{"compound": "monoclinic HLiO3PTl", "space_group": "No. 5", "method": "r²SCAN+rVV10 and r²SCAN", "elastic stiffness C46 [GPa]": -2.4}
{"compound": "orthorhombic FeScSi", "space_group": "No. 62", "method": "r²SCAN", "elastic stiffness C44 [GPa]": 99.2, "elastic stiffness C55 [GPa]": 73.1, "elastic stiffness C66 [GPa]": 113}
{"compound": "triclinic Co2GeO3", "space_group": "No. 2", "method": "r²SCAN+U", "elastic stiffness C11 [GPa]": 145, "elastic stiffness C12 [GPa]": 37.5, "elastic stiffness C13 [GPa]": 63.0, "elastic stiffness C22 [GPa]": 76.8, "elastic stiffness C23 [GPa]": 69.4, "elastic stiffness C33 [GPa]": 170}
{"compound": "orthorhombic F7KSc2", "space_group": "No. 65", "method": "r²SCAN", "elastic stiffness C11 [GPa]": 199, "elastic stiffness C12 [GPa]": 52.0, "elastic stiffness C13 [GPa]": 23.2, "elastic stiffness C22 [GPa]": 124, "elastic stiffness C23 [GPa]": 27.9, "elastic stiffness C33 [GPa]": 231}
{"compound": "monoclinic BaS4SiSr", "space_group": "No. 11", "method": "r²SCAN+rVV10", "elastic stiffness C44 [GPa]": 23.1, "elastic stiffness C55 [GPa]": 28.1, "elastic stiffness C66 [GPa]": 9.8, "elastic stiffness C15 [GPa]": -20.9, "elastic stiffness C25 [GPa]": 0.8, "elastic stiffness C35 [GPa]": 6.3}
{"compound": "trigonal BaGe2LaZn2", "space_group": "No. 164", "method": "r²SCAN", "elastic stiffness C11 [GPa]": 133, "elastic stiffness C12 [GPa]": 29.6, "elastic stiffness C13 [GPa]": 28.7, "elastic stiffness C33 [GPa]": 97.7, "elastic stiffness C44 [GPa]": 36.8, "elastic stiffness C14 [GPa]": 2.0}
{"compound": "monoclinic RhSnSr", "space_group": "No. 12", "method": "r²SCAN", "elastic stiffness C46 [GPa]": 8.5}
{"compound": "monoclinic Al9Fe3La", "space_group": "No. 12", "method": "r²SCAN", "elastic stiffness C46 [GPa]": -6.5}
{"compound": "Sc3Mn3Al7Si5", "space_group": "P63/mmc", "method": "r²SCAN", "elastic stiffness C11 [GPa]": 282, "elastic stiffness C12 [GPa]": 63.5, "elastic stiffness C13 [GPa]": 48.0, "elastic stiffness C33 [GPa]": 254, "elastic stiffness C44 [GPa]": 113}
{"compound": "orthorhombic B2Fe5", "space_group": "No. 65", "method": "r²SCAN", "elastic stiffness C11 [GPa]": 380, "elastic stiffness C12 [GPa]": 129, "elastic stiffness C13 [GPa]": 154, "elastic stiffness C22 [GPa]": 331, "elastic stiffness C23 [GPa]": 135, "elastic stiffness C33 [GPa]": 328}
{"compound": "triclinic Lu4O12Zr3", "space_group": "No. 1", "method": "r²SCAN", "elastic stiffness C11 [GPa]": 299, "elastic stiffness C12 [GPa]": 146, "elastic stiffness C13 [GPa]": 144, "elastic stiffness C22 [GPa]": 280, "elastic stiffness C23 [GPa]": 127, "elastic stiffness C33 [GPa]": 262}
{"compound": "trigonal AlGaSTe", "space_group": "No. 156", "method": "r²SCAN+rVV10 and r²SCAN", "elastic stiffness C11 [GPa]": 97.0, "elastic stiffness C12 [GPa]": 25.2, "elastic stiffness C13 [GPa]": 11.0, "elastic stiffness C33 [GPa]": 27.3, "elastic stiffness C44 [GPa]": 7.4, "elastic stiffness C14 [GPa]": 4.4}
{"compound": "orthorhombic AuCdYb", "space_group": "No. 62", "method": "r²SCAN", "elastic stiffness C11 [GPa]": 92.6, "elastic stiffness C12 [GPa]": 62.9, "elastic stiffness C13 [GPa]": 43.5, "elastic stiffness C22 [GPa]": 90.6, "elastic stiffness C23 [GPa]": 62.2, "elastic stiffness C33 [GPa]": 117}
{"compound": "Cr2PSe6", "space_group": "P-31m", "method": "r²SCAN+rVV10", "elastic stiffness C11 [GPa]": 107, "elastic stiffness C12 [GPa]": 43.1, "elastic stiffness C13 [GPa]": 27.0, "elastic stiffness C33 [GPa]": 40.2, "elastic stiffness C44 [GPa]": 6.8, "elastic stiffness C15 [GPa]": 5.7}
{"compound": "rhombohedral Ag3BiMg4", "space_group": "No. 166", "method": "r²SCAN", "elastic stiffness C11 [GPa]": 103, "elastic stiffness C12 [GPa]": 45.2, "elastic stiffness C13 [GPa]": 31.2, "elastic stiffness C33 [GPa]": 75.3, "elastic stiffness C44 [GPa]": 13.3, "elastic stiffness C14 [GPa]": -11.3}
{"compound": "trigonal LaP3Y2", "space_group": "No. 164", "method": "r²SCAN", "elastic stiffness C11 [GPa]": 155, "elastic stiffness C12 [GPa]": 42.5, "elastic stiffness C13 [GPa]": 54.6, "elastic stiffness C33 [GPa]": 147, "elastic stiffness C44 [GPa]": 68.9, "elastic stiffness C14 [GPa]": 16.7}
{"compound": "triclinic C3H11NO7P2Zn", "space_group": "No. 2", "method": "r²SCAN+rVV10", "elastic stiffness C44 [GPa]": 11.0, "elastic stiffness C55 [GPa]": 11.9, "elastic stiffness C66 [GPa]": 14.9, "elastic stiffness C14 [GPa]": 1.4, "elastic stiffness C15 [GPa]": -0.5, "elastic stiffness C16 [GPa]": -10.0}
{"compound": "tetragonal AsPt5Zn", "space_group": "No. 123", "method": "r²SCAN", "elastic stiffness C11 [GPa]": 294, "elastic stiffness C12 [GPa]": 194, "elastic stiffness C13 [GPa]": 171, "elastic stiffness C33 [GPa]": 278, "elastic stiffness C44 [GPa]": 80.7, "elastic stiffness C66 [GPa]": 108}
{"compound": "tetragonal AlAu2Nb", "space_group": "No. 123", "method": "r²SCAN", "elastic stiffness C11 [GPa]": 225, "elastic stiffness C12 [GPa]": 135, "elastic stiffness C13 [GPa]": 152, "elastic stiffness C33 [GPa]": 201, "elastic stiffness C44 [GPa]": 86.3, "elastic stiffness C66 [GPa]": 60.4}
{"compound": "Sc4Cu3Zn", "space_group": "Pmmm", "method": "r²SCAN", "elastic stiffness C44 [GPa]": 31.6, "elastic stiffness C55 [GPa]": 57.3, "elastic stiffness C66 [GPa]": 59.5}
{"compound": "tetragonal In4La2MgZn3", "space_group": "No. 115", "method": "r²SCAN", "elastic stiffness C11 [GPa]": 105, "elastic stiffness C12 [GPa]": 34.8, "elastic stiffness C13 [GPa]": 47.7, "elastic stiffness C33 [GPa]": 97.4, "elastic stiffness C44 [GPa]": 44.8, "elastic stiffness C66 [GPa]": 41.5}
{"compound": "monoclinic MoO7P2", "space_group": "No. 4", "method": "r²SCAN+U", "elastic stiffness C44 [GPa]": 78.6, "elastic stiffness C55 [GPa]": 26.0, "elastic stiffness C66 [GPa]": 66.9, "elastic stiffness C15 [GPa]": -16.5, "elastic stiffness C25 [GPa]": -31.8, "elastic stiffness C35 [GPa]": -17.2}
{"compound": "GaTaO4", "space_group": "I41md", "method": "r²SCAN", "elastic stiffness C11 [GPa]": 456, "elastic stiffness C12 [GPa]": 51.1, "elastic stiffness C13 [GPa]": 166, "elastic stiffness C33 [GPa]": 441, "elastic stiffness C44 [GPa]": 109, "elastic stiffness C66 [GPa]": 54.1}
{"compound": "Ca6Pt2Au", "space_group": "Immm", "method": "r²SCAN", "elastic stiffness C11 [GPa]": 64.7, "elastic stiffness C12 [GPa]": 20.1, "elastic stiffness C13 [GPa]": 46.5, "elastic stiffness C22 [GPa]": 90.0, "elastic stiffness C23 [GPa]": 20.3, "elastic stiffness C33 [GPa]": 64.7}
{"compound": "triclinic C12H12Br2N2Zn", "space_group": "No. 2", "method": "r²SCAN+rVV10", "elastic stiffness C45 [GPa]": 2.7, "elastic stiffness C46 [GPa]": -0.1, "elastic stiffness C56 [GPa]": 0.4}
{"compound": "tetragonal In4IrPd2", "space_group": "No. 139", "method": "r²SCAN", "elastic stiffness C11 [GPa]": 146, "elastic stiffness C12 [GPa]": 125, "elastic stiffness C13 [GPa]": 117, "elastic stiffness C33 [GPa]": 150, "elastic stiffness C44 [GPa]": 59.0, "elastic stiffness C66 [GPa]": 49.2}
{"compound": "orthorhombic FH3O", "space_group": "No. 62", "method": "r²SCAN+rVV10", "elastic stiffness C44 [GPa]": 22.3, "elastic stiffness C55 [GPa]": 11.7, "elastic stiffness C66 [GPa]": 7.1}
{"compound": "triclinic C30H22N4O8", "space_group": "No. 2", "method": "r²SCAN+rVV10", "elastic stiffness C24 [GPa]": 0.5, "elastic stiffness C25 [GPa]": 0.6, "elastic stiffness C26 [GPa]": -6.6, "elastic stiffness C34 [GPa]": -18.0, "elastic stiffness C35 [GPa]": 31.0, "elastic stiffness C36 [GPa]": -9.9}
{"compound": "monoclinic CaCu2Eu2O6", "space_group": "No. 15", "method": "r²SCAN", "elastic stiffness C11 [GPa]": 237, "elastic stiffness C12 [GPa]": 111, "elastic stiffness C13 [GPa]": 54.1, "elastic stiffness C22 [GPa]": 245, "elastic stiffness C23 [GPa]": 58.2, "elastic stiffness C33 [GPa]": 165}
{"compound": "hexagonal Ba5In5Si", "space_group": "No. 187", "method": "r²SCAN", "elastic stiffness C11 [GPa]": 45.5, "elastic stiffness C12 [GPa]": 22.2, "elastic stiffness C13 [GPa]": 18.2, "elastic stiffness C33 [GPa]": 65.4, "elastic stiffness C44 [GPa]": 12.4}
{"compound": "triclinic LaMnN2", "space_group": "No. 1", "method": "r²SCAN", "elastic stiffness C44 [GPa]": 66.3, "elastic stiffness C55 [GPa]": 63.9, "elastic stiffness C66 [GPa]": 57.4, "elastic stiffness C14 [GPa]": -3.2, "elastic stiffness C15 [GPa]": 2.4, "elastic stiffness C16 [GPa]": 1.4}
{"compound": "Ag3NiF6", "space_group": "P21/c", "method": "r²SCAN+U", "elastic stiffness C44 [GPa]": 18.0, "elastic stiffness C55 [GPa]": 11.7, "elastic stiffness C66 [GPa]": 26.1, "elastic stiffness C15 [GPa]": 9.6, "elastic stiffness C25 [GPa]": 6.4, "elastic stiffness C35 [GPa]": -1.7}